Task: estimate the GGA-PBEsol result for PdGaAl (Pnma) (wavelength: 633, thickness: 10).
Answer: smallest principal value of ħω_p 7.86 eV, reflectivity at 633 nm 82 %, plasmonic FOM (−Re ε/Im ε) at 633 nm 2.50, CIELAB lightness 84, redness (a*) 10 and b* value 19

Q: What does r2SCAN+rVV10 give for Li6Al5H5 (R-3m) (wavelength: 633, thickness: 10)?
A: The smallest principal value of ħω_p is 0.13 eV, the reflectivity at 633 nm is 79 %, the plasmonic FOM (−Re ε/Im ε) at 633 nm is 0.61, the CIELAB lightness is 93, the redness (a*) is -3 and the b* value is -3.

Task: estimate the GGA-PBEsol result for Ba2Ge3AsF2 (P4mm) (wavelength: 633, thickness: 10).
Answer: smallest principal value of ħω_p 0.82 eV, reflectivity at 633 nm 38 %, plasmonic FOM (−Re ε/Im ε) at 633 nm 0.00, CIELAB lightness 68, redness (a*) 1 and b* value 4

Task: estimate the GGA-PBEsol result for Ca2MgTl3 (P4/mmm) (wavelength: 300, thickness: 10).
Answer: smallest principal value of ħω_p 5.98 eV, reflectivity at 300 nm 59 %, plasmonic FOM (−Re ε/Im ε) at 300 nm 0.95, CIELAB lightness 80, redness (a*) 15 and b* value -3

Task: estimate the GGA-PBEsol result for ThPtP (P-6m2) (wavelength: 633, thickness: 10).
Answer: smallest principal value of ħω_p 2.63 eV, ratio of the second-largest to the largest principal plasma energy 0.50, reflectivity at 633 nm 52 %, plasmonic FOM (−Re ε/Im ε) at 633 nm 0.00, CIELAB lightness 74 and redness (a*) 2

Task: estimate the GGA-PBE result for C14 zirconium dialuminide (wavelength: 250, thickness: 10).
Answer: smallest principal value of ħω_p 2.09 eV, reflectivity at 250 nm 58 %, plasmonic FOM (−Re ε/Im ε) at 250 nm 0.56, CIELAB lightness 79, redness (a*) 0.00 and b* value 1

Task: estimate the r²SCAN result for CaOsB (P4/nmm) (wavelength: 1000, thickness: 10).
Answer: smallest principal value of ħω_p 2.11 eV, ratio of the second-largest to the largest principal plasma energy 1, reflectivity at 1000 nm 68 %, plasmonic FOM (−Re ε/Im ε) at 1000 nm 1.37, CIELAB lightness 51 and redness (a*) 3

Q: What does r²SCAN give for Ca2AuSiI (R3m) (wavelength: 633, thickness: 10)?
A: The smallest principal value of ħω_p is 1.19 eV, the reflectivity at 633 nm is 25 %, the plasmonic FOM (−Re ε/Im ε) at 633 nm is 0.00, the CIELAB lightness is 63, the redness (a*) is -6 and the b* value is -7.

Task: estimate the r²SCAN result for Na6Ga19N18 (P3m1).
Answer: smallest principal value of ħω_p 0.00 eV, solar-weighted absorptance of a planar surface 59 %, plasmonic FOM (−Re ε/Im ε) at 633 nm 0.28, reflectivity at 633 nm 25 %, visible light transmission (VLT) at 10 nm film thickness 90 % and reflectance contrast between polarisations at 633 nm 6 points

Task: estimate the r²SCAN result for Ca3Mg3PdAl2 (P-62m) (wavelength: 532, thickness: 10).
Answer: smallest principal value of ħω_p 3.91 eV, reflectivity at 532 nm 66 %, plasmonic FOM (−Re ε/Im ε) at 532 nm 0.98, CIELAB lightness 85, redness (a*) 0.00 and b* value 1

Q: What does GGA-PBE give for Ca2Pd2Cd (Immm) (wavelength: 633, thickness: 10)?
A: The smallest principal value of ħω_p is 4.43 eV, the reflectivity at 633 nm is 54 %, the plasmonic FOM (−Re ε/Im ε) at 633 nm is 0.40, the CIELAB lightness is 77, the redness (a*) is 1 and the b* value is 7.

Task: estimate the r²SCAN result for MgPdSi (F-43m).
Answer: smallest principal value of ħω_p 7.79 eV, solar-weighted absorptance of a planar surface 17 %, plasmonic FOM (−Re ε/Im ε) at 633 nm 4.50, reflectivity at 633 nm 90 % and visible light transmission (VLT) at 10 nm film thickness 64 %

Task: estimate the r2SCAN+rVV10 result for NaSrPo3 (Cmcm).
Answer: smallest principal value of ħω_p 0.05 eV, solar-weighted absorptance of a planar surface 41 %, plasmonic FOM (−Re ε/Im ε) at 555 nm 1.82, reflectivity at 555 nm 68 %, visible light transmission (VLT) at 10 nm film thickness 88 % and reflectance contrast between polarisations at 555 nm 65 points

Task: estimate the r2SCAN+rVV10 result for Hg3SbF6 (P-3m1).
Answer: smallest principal value of ħω_p 0.09 eV, solar-weighted absorptance of a planar surface 38 %, plasmonic FOM (−Re ε/Im ε) at 633 nm 6.04 and reflectivity at 633 nm 64 %

Q: What does r2SCAN+rVV10 give for KAc5Te6S6 (Pmm2)?
A: The smallest principal value of ħω_p is 0.11 eV, the solar-weighted absorptance of a planar surface is 43 %, the plasmonic FOM (−Re ε/Im ε) at 1064 nm is 6.27, the reflectivity at 1064 nm is 71 %, the visible light transmission (VLT) at 10 nm film thickness is 87 % and the reflectance contrast between polarisations at 1064 nm is 74 points.

Task: estimate the GGA-PBEsol result for NaBaNiGa (Cmcm) (wavelength: 633, thickness: 10).
Answer: smallest principal value of ħω_p 1.85 eV, ratio of the second-largest to the largest principal plasma energy 1, reflectivity at 633 nm 54 %, plasmonic FOM (−Re ε/Im ε) at 633 nm 0.45, CIELAB lightness 77 and redness (a*) -3

Task: estimate the r²SCAN result for ThAl2C2 (P-3m1).
Answer: smallest principal value of ħω_p 1.76 eV, solar-weighted absorptance of a planar surface 51 %, plasmonic FOM (−Re ε/Im ε) at 633 nm 0.00, reflectivity at 633 nm 31 % and visible light transmission (VLT) at 10 nm film thickness 37 %

Q: What does GGA-PBEsol give for Cs4HgC16 (P-3m1) (wavelength: 633, thickness: 10)?
A: The smallest principal value of ħω_p is 0.64 eV, the ratio of the second-largest to the largest principal plasma energy is 1, the photon-energy span of the optically clear window above the lowest-lying plasmon mode is 0.11 eV, the reflectivity at 633 nm is 39 %, the plasmonic FOM (−Re ε/Im ε) at 633 nm is 0.34 and the CIELAB lightness is 44.

Q: What does GGA-PBEsol give for PbIn2Zr2O4 (P-3m1) (wavelength: 633, thickness: 10)?
A: The smallest principal value of ħω_p is 0.08 eV, the ratio of the second-largest to the largest principal plasma energy is 1, the photon-energy span of the optically clear window above the lowest-lying plasmon mode is 0.49 eV, the reflectivity at 633 nm is 61 %, the plasmonic FOM (−Re ε/Im ε) at 633 nm is 0.97 and the CIELAB lightness is 79.

Task: estimate the r²SCAN result for CsPt2P2 (I4/mmm).
Answer: smallest principal value of ħω_p 0.93 eV, solar-weighted absorptance of a planar surface 52 %, plasmonic FOM (−Re ε/Im ε) at 633 nm 0.00, reflectivity at 633 nm 22 % and T_vis (10 nm film) 67 %

Q: What does r²SCAN give for Li2CaBi2 (I4/mmm) (wavelength: 633, thickness: 10)?
A: The smallest principal value of ħω_p is 0.62 eV, the photon-energy span of the optically clear window above the lowest-lying plasmon mode is 0.00 eV, the reflectivity at 633 nm is 36 %, the plasmonic FOM (−Re ε/Im ε) at 633 nm is 0.00, the CIELAB lightness is 58 and the redness (a*) is 9.

Task: estimate the r2SCAN+rVV10 result for BaCaAc2Te4 (R-3m).
Answer: smallest principal value of ħω_p 3.30 eV, solar-weighted absorptance of a planar surface 62 % and plasmonic FOM (−Re ε/Im ε) at 800 nm 0.48

Task: estimate the GGA-PBEsol result for Y2Os3Be (R-3m) (wavelength: 450, thickness: 10).
Answer: smallest principal value of ħω_p 3.43 eV, reflectivity at 450 nm 56 %, plasmonic FOM (−Re ε/Im ε) at 450 nm 0.21, CIELAB lightness 82, redness (a*) 2 and b* value 4

Task: estimate the r²SCAN result for Au2GaAl3 (Pn-3m).
Answer: smallest principal value of ħω_p 7.48 eV, solar-weighted absorptance of a planar surface 30 %, plasmonic FOM (−Re ε/Im ε) at 633 nm 0.79, reflectivity at 633 nm 53 %, visible light transmission (VLT) at 10 nm film thickness 52 % and reflectance contrast between polarisations at 633 nm 0 points

Task: estimate the GGA-PBE result for SnNbS2 (R-3m) (wavelength: 633, thickness: 10).
Answer: smallest principal value of ħω_p 1.91 eV, reflectivity at 633 nm 62 %, plasmonic FOM (−Re ε/Im ε) at 633 nm 0.71, CIELAB lightness 81, redness (a*) -2 and b* value 11

Task: estimate the r²SCAN result for YRhH3 (Cmcm) (wavelength: 633, thickness: 10).
Answer: smallest principal value of ħω_p 0.62 eV, ratio of the second-largest to the largest principal plasma energy 0.09, reflectivity at 633 nm 57 %, plasmonic FOM (−Re ε/Im ε) at 633 nm 0.00, CIELAB lightness 76 and redness (a*) 2

Task: estimate the GGA-PBEsol result for BaPt2Al2 (P4/nmm) (wavelength: 633, thickness: 10).
Answer: smallest principal value of ħω_p 3.15 eV, ratio of the second-largest to the largest principal plasma energy 1, reflectivity at 633 nm 64 %, plasmonic FOM (−Re ε/Im ε) at 633 nm 0.74, CIELAB lightness 81 and redness (a*) -4

Q: What does r2SCAN+rVV10 give for Rh3InPb2 (P-6m2) (wavelength: 633, thickness: 10)?
A: The smallest principal value of ħω_p is 2.43 eV, the reflectivity at 633 nm is 63 %, the plasmonic FOM (−Re ε/Im ε) at 633 nm is 0.09, the CIELAB lightness is 81, the redness (a*) is 0.00 and the b* value is 8.

Q: What does r2SCAN+rVV10 give for K2Ag2BH4 (R3m)?
A: The smallest principal value of ħω_p is 0.07 eV, the solar-weighted absorptance of a planar surface is 59 %, the plasmonic FOM (−Re ε/Im ε) at 633 nm is 0.45, the reflectivity at 633 nm is 44 %, the visible light transmission (VLT) at 10 nm film thickness is 74 % and the reflectance contrast between polarisations at 633 nm is 44 points.

Q: What does r2SCAN+rVV10 give for BaMgBiAs (I4/mmm)?
A: The smallest principal value of ħω_p is 0.10 eV, the solar-weighted absorptance of a planar surface is 52 %, the plasmonic FOM (−Re ε/Im ε) at 555 nm is 0.00, the reflectivity at 555 nm is 20 %, the visible light transmission (VLT) at 10 nm film thickness is 68 % and the reflectance contrast between polarisations at 555 nm is 15 points.

Q: What does r2SCAN+rVV10 give for osmium monoboride (OsB) (P-6m2)?
A: The smallest principal value of ħω_p is 5.14 eV, the solar-weighted absorptance of a planar surface is 49 %, the plasmonic FOM (−Re ε/Im ε) at 633 nm is 0.00, the reflectivity at 633 nm is 29 %, the visible light transmission (VLT) at 10 nm film thickness is 43 % and the reflectance contrast between polarisations at 633 nm is 4 points.

Q: What does GGA-PBEsol give for LiMgB (F-43m) (wavelength: 250, thickness: 10)?
A: The smallest principal value of ħω_p is 6.42 eV, the ratio of the second-largest to the largest principal plasma energy is 1, the reflectivity at 250 nm is 37 %, the plasmonic FOM (−Re ε/Im ε) at 250 nm is 0.40, the CIELAB lightness is 92 and the redness (a*) is -9.